First-principles data

[r2SCAN meta-GGA] monoclinic Y2NiGa3 (Cm): density of states at the Fermi level = 0.39 per eV per atom
[r2SCAN meta-GGA] HfZrMoCu (F-43m): density of states at the Fermi level = 0.66 per eV per atom